Sc4TiGa5 (P4/mmm) / r²SCAN / energy above the convex hull 67 meV per atom / crystal binding energy relative to isolated atoms 4.08 eV/atom / electronic DOS g(EF) 0.35 per eV per atom / bare electronic specific heat coefficient γ 8.2 mJ/(mol K²) / density 5.29 g/cm3
orthorhombic RhPd3Sb2 (No. 72) / r²SCAN / energy above the convex hull 38 meV per atom / crystal binding energy relative to isolated atoms 4.23 eV/atom / electronic DOS g(EF) 0.43 per eV per atom / bare electronic specific heat coefficient γ 6.12 mJ/(mol K²) / density 10.38 g/cm3 / formation energy per atom including spin-orbit coupling -0.419 eV/atom
Am2OCl8 (Immm) / r2SCAN+rVV10 / energy above the convex hull 251 meV per atom / crystal binding energy relative to isolated atoms 3.25 eV/atom / electronic DOS g(EF) 0.43 per eV per atom / bare electronic specific heat coefficient γ 11.1 mJ/(mol K²) / density 3.93 g/cm3 / formation energy per atom including spin-orbit coupling -1.639 eV/atom
tetragonal Ca2ScPt7Si3 (No. 119) / r²SCAN / energy above the convex hull 0.0 meV per atom / crystal binding energy relative to isolated atoms 5.88 eV/atom / electronic DOS g(EF) 0.24 per eV per atom / bare electronic specific heat coefficient γ 7.4 mJ/(mol K²) / density 11.54 g/cm3 / formation energy per atom including spin-orbit coupling -1.087 eV/atom
orthorhombic NiRh2Ir (No. 47) / r²SCAN / energy above the convex hull 28 meV per atom / crystal binding energy relative to isolated atoms 5.66 eV/atom / electronic DOS g(EF) 1.09 per eV per atom / bare electronic specific heat coefficient γ 10.32 mJ/(mol K²) / density 14.4 g/cm3 / formation energy per atom including spin-orbit coupling 0.000 eV/atom
YCu2Al (Fm-3m) / r²SCAN / energy above the convex hull 53 meV per atom / crystal binding energy relative to isolated atoms 4.23 eV/atom / electronic DOS g(EF) 0.34 per eV per atom / bare electronic specific heat coefficient γ 3.24 mJ/(mol K²) / density 6.09 g/cm3
monoclinic Y6Pd2O (No. 14) / r²SCAN / energy above the convex hull 26 meV per atom / crystal binding energy relative to isolated atoms 5.09 eV/atom / electronic DOS g(EF) 0.84 per eV per atom / bare electronic specific heat coefficient γ 17.82 mJ/(mol K²) / density 5.81 g/cm3
orthorhombic Sr3GaAlSn2 (No. 44) / r²SCAN / energy above the convex hull 0.0 meV per atom / crystal binding energy relative to isolated atoms 3.29 eV/atom / electronic DOS g(EF) 0.28 per eV per atom / bare electronic specific heat coefficient γ 4.55 mJ/(mol K²) / density 4.51 g/cm3 / formation energy per atom including spin-orbit coupling -0.672 eV/atom
monoclinic La2Ir2Zn3 (No. 12) / r²SCAN / energy above the convex hull 16 meV per atom / crystal binding energy relative to isolated atoms 4.39 eV/atom / electronic DOS g(EF) 0.49 per eV per atom / bare electronic specific heat coefficient γ 8.12 mJ/(mol K²) / density 10.05 g/cm3 / formation energy per atom including spin-orbit coupling -0.590 eV/atom
hexagonal Re3Tc (No. 194) / r²SCAN / energy above the convex hull 5 meV per atom / crystal binding energy relative to isolated atoms 7.22 eV/atom / electronic DOS g(EF) 0.78 per eV per atom / bare electronic specific heat coefficient γ 7.40 mJ/(mol K²) / density 18.69 g/cm3 / formation energy per atom including spin-orbit coupling 0.011 eV/atom
orthorhombic Mg3HfPt4 (No. 51) / r²SCAN / energy above the convex hull 0.0 meV per atom / crystal binding energy relative to isolated atoms 5.27 eV/atom / electronic DOS g(EF) 0.25 per eV per atom / bare electronic specific heat coefficient γ 4.64 mJ/(mol K²) / density 13.19 g/cm3 / formation energy per atom including spin-orbit coupling -0.969 eV/atom
tetragonal Sr2Pt4SnSb3 (No. 115) / r²SCAN / energy above the convex hull 17 meV per atom / crystal binding energy relative to isolated atoms 4.58 eV/atom / electronic DOS g(EF) 0.46 per eV per atom / bare electronic specific heat coefficient γ 10.9 mJ/(mol K²) / density 10.29 g/cm3 / formation energy per atom including spin-orbit coupling -0.825 eV/atom
hexagonal LiCaPb (No. 187) / r²SCAN / energy above the convex hull 0.0 meV per atom / crystal binding energy relative to isolated atoms 2.76 eV/atom / electronic DOS g(EF) 0.33 per eV per atom / bare electronic specific heat coefficient γ 2.31 mJ/(mol K²) / density 5.45 g/cm3 / formation energy per atom including spin-orbit coupling -0.625 eV/atom
V4Al41 (F-43m) / r²SCAN / energy above the convex hull 31 meV per atom / crystal binding energy relative to isolated atoms 3.78 eV/atom / electronic DOS g(EF) 0.39 per eV per atom / bare electronic specific heat coefficient γ 41.0 mJ/(mol K²) / density 2.95 g/cm3
cubic PrCu3Ru4O12 (No. 204) / r²SCAN / energy above the convex hull 11 meV per atom / electronic DOS g(EF) 0.37 per eV per atom / bare electronic specific heat coefficient γ 17.4 mJ/(mol K²) / density 7.41 g/cm3 / net magnetic moment excluding 4f moments 4 μB per formula unit
orthorhombic UFeAl (No. 38) / r²SCAN / energy above the convex hull 117 meV per atom / crystal binding energy relative to isolated atoms 4.68 eV/atom / electronic DOS g(EF) 1.12 per eV per atom / bare electronic specific heat coefficient γ 7.92 mJ/(mol K²) / density 10.24 g/cm3 / formation energy per atom including spin-orbit coupling -0.135 eV/atom [expt.: UFeAl (P-62m): formation enthalpy -74.1 kJ/mol (high-temperature calorimetry)]
tetragonal Ta5SnB2 (No. 140) / r²SCAN / energy above the convex hull 57 meV per atom / crystal binding energy relative to isolated atoms 7.36 eV/atom / electronic DOS g(EF) 0.33 per eV per atom / bare electronic specific heat coefficient γ 6.32 mJ/(mol K²) / density 14.35 g/cm3 / formation energy per atom including spin-orbit coupling -0.444 eV/atom
Sr3Al2Si4 (C2/m) / r²SCAN / energy above the convex hull 11 meV per atom / crystal binding energy relative to isolated atoms 3.91 eV/atom / electronic DOS g(EF) 0.05 per eV per atom / bare electronic specific heat coefficient γ 0.99 mJ/(mol K²) / density 3.34 g/cm3
orthorhombic Ca2PtP (No. 38) / r²SCAN / energy above the convex hull 114 meV per atom / crystal binding energy relative to isolated atoms 4.41 eV/atom / electronic DOS g(EF) 0.60 per eV per atom / bare electronic specific heat coefficient γ 5.60 mJ/(mol K²) / density 5.54 g/cm3 / formation energy per atom including spin-orbit coupling -1.089 eV/atom
YbAu3Al7 (R-3c) / r²SCAN / energy above the convex hull 10 meV per atom / crystal binding energy relative to isolated atoms 3.92 eV/atom / electronic DOS g(EF) 0.57 per eV per atom / bare electronic specific heat coefficient γ 14.9 mJ/(mol K²) / density 8.05 g/cm3 / formation energy per atom including spin-orbit coupling -0.558 eV/atom
orthorhombic TbNiIn2 (No. 63) / r²SCAN / energy above the convex hull 0.0 meV per atom / electronic DOS g(EF) 0.43 per eV per atom / bare electronic specific heat coefficient γ 4.08 mJ/(mol K²) / density 9.01 g/cm3
monoclinic KCuPaSe4 (No. 11) / r2SCAN+rVV10 / energy above the convex hull 0.0 meV per atom / crystal binding energy relative to isolated atoms 4.45 eV/atom / electronic DOS g(EF) 0.12 per eV per atom / bare electronic specific heat coefficient γ 2.03 mJ/(mol K²) / density 6.20 g/cm3 / formation energy per atom including spin-orbit coupling -1.215 eV/atom
monoclinic Zr2Rh4In3 (No. 12) / r²SCAN / energy above the convex hull 84 meV per atom / crystal binding energy relative to isolated atoms 5.17 eV/atom / electronic DOS g(EF) 0.30 per eV per atom / bare electronic specific heat coefficient γ 6.48 mJ/(mol K²) / density 9.88 g/cm3
tetragonal Fe8Ir (No. 139) / r²SCAN / energy above the convex hull 6 meV per atom / crystal binding energy relative to isolated atoms 5.02 eV/atom / electronic DOS g(EF) 0.67 per eV per atom / bare electronic specific heat coefficient γ 14.31 mJ/(mol K²) / density 9.67 g/cm3 / formation energy per atom including spin-orbit coupling -0.080 eV/atom